Calculated properties

Crystal, Space group, System, Theory, Result
Y2Au4AlSi3, P-4m2, -, r²SCAN, "ħω_p (intraband, unscreened) 4.02 eV; minimum unscreened plasma energy over polarizations 3.00 eV; lowest plasmon energy 14.99 eV; opaque-surface solar absorptance α_sol 47 %; light transmittance τv of a 10 nm layer 23 %; spectral width of the hyperbolic regime 0.00 eV"
CaAl2Si2-type BaMg2As2, P-3m1, La substitutional on Ba (LaBa), HSE06, transition level ε(+1/0) measured from the VBM 1.64 eV; donor ionization energy (+1/0) 0.03 eV